Computed values

Task: estimate the r2SCAN result for Bi2 F2 O1 S1 in Pmc2₁ (remark: signs depend on the cell's orientation).
Answer: second-harmonic generation coefficient d33 -15.6 pm/V, second-harmonic generation coefficient d32 6.09 pm/V and second-harmonic generation coefficient d31 -4.23 pm/V

Task: estimate the r2SCAN result for Al1 In2 P3 in I-4m2 (remark: signs depend on the cell's orientation).
Answer: second-harmonic generation coefficient d31 41.7 pm/V

Task: estimate the r2SCAN result for O13 Pb4 Ta2 Zr2 in P1 (remark: signs depend on the cell's orientation).
Answer: second-harmonic generation coefficient d14 -0.94 pm/V, second-harmonic generation coefficient d23 -0.61 pm/V, second-harmonic generation coefficient d13 -0.56 pm/V and second-harmonic generation coefficient d12 0.04 pm/V

Task: estimate the r2SCAN result for Hg1 Li1 O4 P1 in P-42₁m (remark: signs depend on the cell's orientation).
Answer: second-harmonic generation coefficient d14 -2.40 pm/V